With r²SCAN+rVV10, we obtain for Y6BiSb3As2 (space group C2/m) an energy above hull of 29 meV/atom, a cohesive energy of 5.07 eV/atom, a states at Fermi level of 0.12 per eV per atom, an unenhanced Sommerfeld coefficient of 3.4 mJ/(mol K²), a density of 6.20 g/cm³ and a formation energy with spin-orbit coupling of -1.473 eV/atom.